Computed values

Cu2CdSiS2Se2 (C2, #5), antimony substitutional on cadmium (Sb_Cd), substituted fraction x = 1/4 / r2SCAN+D3(BJ)-ATM (remark: doubtful: it includes the strain energy of another functional's geometry) / substitution energy: 2.65 eV
RhSi2O(PO4)3 (P321), at 600 K / r²SCAN / median heat-carrier speed: 3.0 km/s
Cs3PaU2Te6 (C2/m) / r2SCAN+rVV10 / net magnetization: 0.00 μB/atom
LaSc0.75Al0.25O3/lead titanate heterojunction, coherently strained to (001)-oriented SrTiO3 / a dielectric-dependent hybrid with spin–orbit coupling (remark: this method failed a lab check: barrier for electrons) / CBO (PbTiO3 − LaSc0.75Al0.25O3): -2.888 eV
LaC2AtO6 (C2/c, #15) / HSE / calculated bandgap energy: 3.89 eV
kieserite-type ZnSeO4·H2O / r²SCAN / average on-site IFC (Zn): 137 N/m / average on-site IFC (H): 247 N/m / average on-site IFC (Se): 945 N/m / average on-site IFC (O): 325 N/m
LaAlGe (I41md, #109) / r²SCAN / Drude plasma frequency: 1.34 eV / rms band velocity at the Fermi level: 4.02 ×10⁵ m/s / electrical resistivity times electron MFP: 120 ×10⁻¹⁶ Ω m² / plasma frequency along the direction where it is lowest: 1.15 eV / ωp,max: 1.43 eV / ρλ product along the best axis: 108 ×10⁻¹⁶ Ω m²
SrGe2O3S2 (P21/c, #14) / r²SCAN / elastic modulus c11: 65.5 GPa / elastic modulus c12: 28.7 GPa / elastic modulus c13: 25.4 GPa / elastic modulus c22: 69.1 GPa / elastic modulus c23: 43.5 GPa / elastic modulus c33: 75.0 GPa